Crystal & Space group & Theory & Result \\
\hline
NbMo2CrN4 & P2/m & PET-OMat-S (machine-learned potential) & volume of the unit cell 79.28 Å³; number of atoms in the cell 8; volume per atom 9.910 Å³ \\
PdAl & Cmcm & SG4 & volume of the unit cell (8 atoms) 117.1 Å³ \\
MgZn2O3 & P3m1 & rigid-ion Morse (force field) & volume of the unit cell 141.2 Å³; number of formula units Z 2 \\
FePt3 & P4/mmm & MEAM (force field) & volume of the unit cell 56.80 Å³; number of atoms in the cell 4 \\
Cd5HgSSe5 & R3 & DFT (PBEsol) & volume of the unit cell (hexagonal axes) 999.0 Å³; number of formula units Z 3 \\
GeBr4 & I-42m & rev-vdW-DF2 & volume of the unit cell (10 atoms) 341.5 Å³ \\
ScAgO2 & P63/mmc & DFT (PBEsol) & volume of the unit cell 108.6 Å³; number of formula units Z 2; volume per atom 13.57 Å³ \\
CoRuBO5 & C2/c & r2SCAN+U & volume of the unit cell 306.9 Å³; number of formula units Z 4 \\
Sn2GeSiO8 & I-4 & AM05 & volume of the unit cell 242.3 Å³; number of formula units Z 2 \\
Ni4NbWAl6 & C2/m & MS-PBEl & volume of the unit cell (Z = 2) 321.7 Å³ \\
CuNbOCl4 & P4/n & r2SCAN+rVV10 & volume of the unit cell 281.0 Å³; number of formula units Z 2; volume per atom 20.07 Å³ \\
La4SnTeSe2 & I4/mmm & DFT (PBEsol) & volume of the unit cell 487.9 Å³; number of formula units Z 2 \\